First-principles data

Compound; Symmetry; Functional; States at the Fermi level [per eV per atom]
Ti5Si3; P63/mcm; r2SCAN; 0.49